Calculated properties

Crystal & Symmetry & Theory & Result \\
\hline
SrPt3Ga2 & P6/mmm & DFT (PBEsol) & lowest zone-centre optic mode frequency (negative when imaginary) 48.68 1/cm \\
AgScP2S6 & P-31c & r2SCAN+rVV10 & silver electric field gradient (Vzz) -1.85 ×10²¹ V/m²; silver electric field gradient (EFG) asymmetry parameter 0.00; scandium electric field gradient (Vzz) -1.67 ×10²¹ V/m²; scandium electric field gradient (EFG) asymmetry parameter 0.00; magnitude of the Sc quadrupole coupling constant 8.87 MHz; position of the highest-frequency peak in the scandium NQR spectrum 1.90 MHz \\